1. GaAl2N3 (Cmc2_1, #36), temperature: 300, mass of: N, mass: 5.4: Boltzmann equation in r2SCAN, with N's mass set to 5.4 average lattice thermal conductivity at 300 K (BTE, r2SCAN) with the atomic mass of one element changed 165.72 W m-1 K-1, lattice thermal conductivity along the most conductive direction at 300 K (BTE, r2SCAN, atomic mass of one element changed) 174.82 W m-1 K-1, κ_lat along the lowest-conductivity axis (T = 300 K, BTE, r²SCAN, mass of one atomic species changed) 159.04 W m-1 K-1, κ_lat anisotropy ratio (max/min) at 300 K from the r2SCAN phonon BTE with mass substitution on a single element 1.10, mean phonon thermal conductivity of the isotopically pure crystal at 300 K from the Boltzmann transport equation in r2SCAN, with the mass of one element altered 175.82 W m-1 K-1, r²SCAN BTE mode-averaged phonon linewidth normalized by frequency at 300 K with mass substitution on one element 0.17 %
2. LuScO3 (P6_3cm, #185), temperature: 300, mass of: Lu, mass: 88.9: Boltzmann equation in r2SCAN, with Lu's mass set to 88.9 average lattice thermal conductivity at 300 K (BTE, r2SCAN) with the atomic mass of one element changed 9.61 W m-1 K-1, lattice thermal conductivity along the most conductive direction at 300 K (BTE, r2SCAN, atomic mass of one element changed) 9.93 W m-1 K-1, κ_lat along the lowest-conductivity axis (T = 300 K, BTE, r²SCAN, mass of one atomic species changed) 8.97 W m-1 K-1, κ_lat anisotropy ratio (max/min) at 300 K from the r2SCAN phonon BTE with mass substitution on a single element 1.11, mean phonon thermal conductivity of the isotopically pure crystal at 300 K from the Boltzmann transport equation in r2SCAN, with the mass of one element altered 9.66 W m-1 K-1, r²SCAN BTE mode-averaged phonon linewidth normalized by frequency at 300 K with mass substitution on one element 1.98 %
3. Cs3SrSiS4Br (P21/c), temperature: 300, mass of: Br, mass: 126.9: Boltzmann equation in r2SCAN, with Br's mass set to 126.9 average lattice thermal conductivity at 300 K (BTE, r2SCAN) with the atomic mass of one element changed 0.22 W m-1 K-1, lattice thermal conductivity along the most conductive direction at 300 K (BTE, r2SCAN, atomic mass of one element changed) 0.25 W m-1 K-1, κ_lat along the lowest-conductivity axis (T = 300 K, BTE, r²SCAN, mass of one atomic species changed) 0.16 W m-1 K-1, κ_lat anisotropy ratio (max/min) at 300 K from the r2SCAN phonon BTE with mass substitution on a single element 1.53, mean phonon thermal conductivity of the isotopically pure crystal at 300 K from the Boltzmann transport equation in r2SCAN, with the mass of one element altered 0.22 W m-1 K-1, r²SCAN BTE mode-averaged phonon linewidth normalized by frequency at 300 K with mass substitution on one element 7.94 %
4. ZnSiSb2 (I-42d, #122), temperature: 300, mass of: Zn, mass: 112.4: Boltzmann equation in r2SCAN+rVV10, with Zn's mass set to 112.4 average lattice thermal conductivity at 300 K (BTE, r2SCAN) with the atomic mass of one element changed 12.28 W m-1 K-1, lattice thermal conductivity along the most conductive direction at 300 K (BTE, r2SCAN, atomic mass of one element changed) 12.57 W m-1 K-1, κ_lat along the lowest-conductivity axis (T = 300 K, BTE, r²SCAN, mass of one atomic species changed) 11.70 W m-1 K-1, κ_lat anisotropy ratio (max/min) at 300 K from the r2SCAN phonon BTE with mass substitution on a single element 1.07, mean phonon thermal conductivity of the isotopically pure crystal at 300 K from the Boltzmann transport equation in r2SCAN, with the mass of one element altered 12.75 W m-1 K-1, r²SCAN BTE mode-averaged phonon linewidth normalized by frequency at 300 K with mass substitution on one element 0.60 %
5. InGa2N3 (Cmc2_1, #36), temperature: 300, mass of: In, mass: 69.7: Boltzmann equation in r2SCAN+rVV10, with In's mass set to 69.7 average lattice thermal conductivity at 300 K (BTE, r2SCAN) with the atomic mass of one element changed 106.34 W m-1 K-1, lattice thermal conductivity along the most conductive direction at 300 K (BTE, r2SCAN, atomic mass of one element changed) 110.37 W m-1 K-1, κ_lat along the lowest-conductivity axis (T = 300 K, BTE, r²SCAN, mass of one atomic species changed) 102.81 W m-1 K-1, κ_lat anisotropy ratio (max/min) at 300 K from the r2SCAN phonon BTE with mass substitution on a single element 1.07, mean phonon thermal conductivity of the isotopically pure crystal at 300 K from the Boltzmann transport equation in r2SCAN, with the mass of one element altered 115.29 W m-1 K-1, r²SCAN BTE mode-averaged phonon linewidth normalized by frequency at 300 K with mass substitution on one element 0.26 %
6. MgSO3 (R-3, #148), temperature: 300, mass of: S, mass: 79.0: Boltzmann equation in r2SCAN, with S's mass set to 79 average lattice thermal conductivity at 300 K (BTE, r2SCAN) with the atomic mass of one element changed 4.10 W m-1 K-1, lattice thermal conductivity along the most conductive direction at 300 K (BTE, r2SCAN, atomic mass of one element changed) 4.75 W m-1 K-1, κ_lat along the lowest-conductivity axis (T = 300 K, BTE, r²SCAN, mass of one atomic species changed) 3.78 W m-1 K-1, κ_lat anisotropy ratio (max/min) at 300 K from the r2SCAN phonon BTE with mass substitution on a single element 1.26, mean phonon thermal conductivity of the isotopically pure crystal at 300 K from the Boltzmann transport equation in r2SCAN, with the mass of one element altered 4.12 W m-1 K-1, r²SCAN BTE mode-averaged phonon linewidth normalized by frequency at 300 K with mass substitution on one element 2.23 %